Crystal & Symmetry & System & Method & Remark & Result & experimental value \\
\hline
TlAgMg2F6 & Fm-3m & - & r²SCAN & - & mean electron mass 0.86 electron masses & - \\
Ti2WTa3C6 & P-3m1 & uniaxial [11-20] strain of -1% & MACE-MPA-0 (machine-learned potential) & - & energy relative to the unstrained cell 1.533 meV/atom; uniaxial stress, positive in tension -4.588 GPa & - \\
rock salt MgSe & Fm-3m & - & HSE06 & - & computed band gap 2.65 eV & MgSe (zinc blende, F-43m): band gap 4.05 eV (300 K) \\
GaAgSiSe4 & I-4 & europium-on-silver substitution (Eu_Ag), at the defect's most favorable μ limit & r2SCAN+rVV10 with HSE06 band edges & - & formation energy with Fermi level in mid gap 1.78 eV & - \\
ZrGeO4 & I41/a & - & r²SCAN & - & median energy of the optical transitions 9.181 eV & - \\
C12H11N3O5 & P2_1 & - & HSE06 & - & computed band gap 3.09 eV & - \\
BaKBr3 & R-3 & - & r²SCAN & - & energy of formation -2.27 eV per atom & - \\
SnHf2S4Se2 & P3m1 & +0.75% (0001) biaxial strain & SevenNet-l3i5+D3(BJ) (machine-learned potential) & - & volume 23.1 Å³ per atom & - \\
SnCo2U2 & P4/mbm & - & r²SCAN & - & absorption of a small sphere in water (400 to 700 nm) 12 μm²/μm³; absorption of a small sphere in water (700 to 1350 nm) 4.2 μm²/μm³ & - \\
LiNbO3-type ZnGeO3 & R3c & +5.4% shear strain between [1-100] and [11-20] & PBEsol & - & static permittivity 19.3 & - \\
SrCu6P2 & P4/mmm & - & r²SCAN & - & states at the Fermi level per eV per atom of its element (Sr 4d) 0.17; states at the Fermi level per eV per atom of its element (Cu 3d) 0.11; states at the Fermi level per eV per atom of its element (P 3p) 0.36 & - \\
Ti2NbMo3 & Cmmm & - & r²SCAN & - & energy of formation -0.05 eV per atom & - \\
BaPdGe & P213 & - & r²SCAN & - & absorption of a small sphere in water (400 to 700 nm) 18 μm²/μm³; absorption of a small sphere in water (700 to 1350 nm) 6.9 μm²/μm³ & - \\
V2O5 & Fdd2 & mobile holes (h⁺) & HSE06 + spin-orbit coupling & The holes are so heavy that they may hop rather than move in bands, which the calculation assumes & highest power factor over relaxation time (300 K) 11 ×10¹⁰ W/(m K² s); highest power factor over relaxation time (600 K) 12 ×10¹⁰ W/(m K² s); highest power factor over relaxation time (900 K) 12 ×10¹⁰ W/(m K² s) & - \\
Au2InSb(11-20) slab & R-3m & d_slab = 6.3 Å & PBEsol+D3 & doubtful: the cell's symmetry or starting geometry may have kept it from a lower structure & density of states within about 0.2 eV of the Fermi level 0.617 states/eV per atom & - \\
NiLaC2 & Amm2 & - & r2SCANh & - & energy of formation -0.35 eV per atom & - \\
In3AgCa3Si2 & P-62m & - & r²SCAN & - & plasma frequency 3.08 eV; rms Fermi velocity 6.95 ×10⁵ m/s; resistivity times mean free path 37.2 ×10⁻¹⁶ Ω m²; lowest plasma frequency 3.02 eV; highest plasma frequency 3.20 eV; resistivity times mean free path along best axis 31.7 ×10⁻¹⁶ Ω m² & - \\
AuAg14Te & Amm2 & - & r²SCAN & - & states at the Fermi level per eV per atom of its element (Ag 4d) 0.038; states at the Fermi level per eV per atom of its element (Au 5d) 0.073; states at the Fermi level per eV per atom of its element (Te 5s) 0.031; states at the Fermi level per eV per atom of its element (Te 5p) 0.44 & - \\
TiAl2Sr3O9 & P-3m1 & - & r²SCAN & - & rms displacement along one axis at 0 K (Sr) 0.039 Å; rms displacement along one axis at 0 K (Al) 0.044 Å; rms displacement along one axis at 0 K (Ti) 0.041 Å; rms displacement along one axis at 0 K (O) 0.057 Å & - \\
SbTeSe & C2/m & - & r2SCAN+rVV10 & - & mean phonon frequency (Sb) 97 cm-1; mean phonon frequency (Te) 92 cm-1; mean phonon frequency (Se) 125 cm-1 & - \\
Fe2H3P3O9 & P6_3/m & absolute temperature 300 K & r2SCAN+U & - & median speed (heat carriers) 2.7 km/s & - \\
Sb3O4F & P2_1/c & absolute temperature 600 K & r²SCAN & - & lattice thermal conductivity (a) 0.94 W/(m K); lattice thermal conductivity (b) 0.77 W/(m K); lattice thermal conductivity (c) 0.94 W/(m K) & - \\
InNi4Sr2Sb3 & P-4m2 & - & r²SCAN & - & unscreened plasma energy of free electrons 4.27 eV; least unscreened plasma energy over polarisations 3.65 eV; lowest plasmon 13.87 eV; plasmonic quality −ε1/ε2 at 633 nm 0.29; sunlight absorbed by an opaque piece 45 %; daylight through a 10 nm film 45 % & - \\
TiVSi & P4/nmm & - & HISS & - & density of states within about 0.2 eV of the Fermi level 0.412 states/eV per atom & - \\